DFT results

Q: What does r2SCAN meta-GGA give for FeNiB$_2$ in No. 109?
A: The net magnetic moment is 0.00 μB per formula unit.

Task: estimate the r2SCAN meta-GGA result for Ag4TeO5 in P-1.
Answer: net magnetic moment 0.00 μB per formula unit

Task: estimate the HSE06 hybrid DFT result for Hf2CrMoN2 in Amm2 (remark: doubtful; another spin order may be lower).
Answer: net magnetic moment 2.86 μB per formula unit

Task: estimate the DFT (PBEsol) result for Pd2HfGa in Fm-3m.
Answer: net magnetic moment 0.00 μB per formula unit

Q: What does r2SCAN meta-GGA give for Na$_2$BaIrO$_4$ in No. 119?
A: The net magnetic moment is 0.00 μB per formula unit.

Q: What does r2SCAN+rVV10 give for K$_3$Au$_3$PbPo in No. 160?
A: The net magnetic moment is 0.00 μB per formula unit.

Task: estimate the r2SCAN+rVV10 result for Bi$_2$ZnZrO$_6$ in No. 36.
Answer: net magnetic moment 0.00 μB per formula unit

Task: estimate the r2SCAN meta-GGA result for Cu$_4$ZnO$_3$ in No. 47.
Answer: net magnetic moment 0.03 μB per formula unit

Task: estimate the r2SCAN+rVV10 result for NaCu$_2$Ga$_3$ in No. 129.
Answer: net magnetic moment 0.00 μB per formula unit

Q: What does vdW-DF-cx give for BaSnS$_2$ in No. 11?
A: The net magnetic moment is 0.00 μB per formula unit.

Q: What does r2SCAN+SOC give for Rh$_2$Ni$_3$ in No. 139?
A: The net magnetic moment is 4.25 μB per formula unit.

Task: estimate the r2SCAN meta-GGA result for MgAl$_2$SnP$_4$ in No. 7.
Answer: net magnetic moment 0.00 μB per formula unit

Task: estimate the r2SCAN meta-GGA result for Pu$_2$Br$_2$F$_3$ in No. 12.
Answer: net magnetic moment 0.00 μB per formula unit

Task: estimate the r2SCAN+rVV10 result for SnBi in No. 164.
Answer: net magnetic moment 0.00 μB per formula unit

Task: estimate the r2SCAN+rVV10 result for Mg$_5$Bi$_2$Te$_2$ in No. 137.
Answer: net magnetic moment 0.00 μB per formula unit

Task: estimate the r2SCAN+rVV10 result for spinel Lu$_2$CdS$_4$.
Answer: net magnetic moment 0.00 μB per formula unit

Task: estimate the r2SCAN meta-GGA result for NaLi$_2$AgO$_2$ in No. 72.
Answer: net magnetic moment 0.00 μB per formula unit

Q: What does r2SCAN+rVV10 give for Na$_2$GeSe$_3$ in No. 14?
A: The net magnetic moment is 0.00 μB per formula unit.

Q: What does HSE06 hybrid DFT give for LaSmO$_2$Te in No. 156 (remark: 4f moments left out)?
A: The net magnetic moment is 0.00 μB per formula unit.

Task: estimate the r2SCAN+U result for Zn$_2$FeV$_3$O$_{11}$ in No. 2.
Answer: net magnetic moment 0.00 μB per formula unit

Task: estimate the OFR2 result for Fe$_7$Cu in No. 225 (remark: another spin order may be lower).
Answer: net magnetic moment 18.14 μB per formula unit

Task: estimate the DFT-LDA result for Y$_2$TiPd$_6$ in No. 191 (remark: doubtful).
Answer: net magnetic moment 0.00 μB per formula unit

Q: What does r2SCAN+rVV10 give for NaLa$_4$Co$_2$Zn$_2$B$_2$ in No. 139?
A: The net magnetic moment is 0.00 μB per formula unit.

Q: What does r2SCAN+U give for CuMg4O5 in I4/m?
A: The net magnetic moment is 0.00 μB per formula unit.